DFT results

Task: estimate the r²SCAN result for Ti2W4Al3C3 (C2/c).
Answer: Fermi-level density of states 0.41 per eV per atom

Task: estimate the r²SCAN result for Ba<sub>3</sub>RuN<sub>3</sub> (#176).
Answer: Fermi-level density of states 0.15 per eV per atom

Task: estimate the r²SCAN result for SrIrIn<sub>2</sub>Ga<sub>2</sub> (#51).
Answer: Fermi-level density of states 0.23 per eV per atom

Q: What does r²SCAN give for IrO2 (Pa-3)?
A: The Fermi-level density of states is 0.48 per eV per atom.

Q: What does r²SCAN give for Si (Ia-3)?
A: The Fermi-level density of states is 0.037 per eV per atom.

Task: estimate the r²SCAN result for Sr2Ag5Ga2 (P4/mmm).
Answer: Fermi-level density of states 0.41 per eV per atom

Q: What does r²SCAN give for Nb2Co5GaB2 (P4/mbm)?
A: The Fermi-level density of states is 0.56 per eV per atom.

Q: What does r²SCAN give for NbMnCoPt (#47)?
A: The Fermi-level density of states is 0.60 per eV per atom.

Task: estimate the r²SCAN result for BaCu4Ga4 (I4/m).
Answer: Fermi-level density of states 0.17 per eV per atom

Q: What does r²SCAN+rVV10 give for Y<sub>6</sub>PdSb<sub>2</sub> (#189)?
A: The Fermi-level density of states is 0.62 per eV per atom.

Task: estimate the r²SCAN result for Ca<sub>2</sub>FeAlAsO<sub>3</sub> (#129).
Answer: Fermi-level density of states 0.092 per eV per atom

Q: What does r²SCAN give for Ba2NiAgZn6 (Fm-3m)?
A: The Fermi-level density of states is 0.57 per eV per atom.

Q: What does r²SCAN give for MgAuZn<sub>2</sub> (#119)?
A: The Fermi-level density of states is 0.22 per eV per atom.

Task: estimate the r²SCAN result for CoRhPt<sub>6</sub> (#123).
Answer: Fermi-level density of states 1.02 per eV per atom

Task: estimate the r²SCAN result for Cr3Si (Pm-3n).
Answer: Fermi-level density of states 0.58 per eV per atom

Q: What does r²SCAN give for NiRu<sub>2</sub>Pt<sub>2</sub> (#139)?
A: The Fermi-level density of states is 1.02 per eV per atom.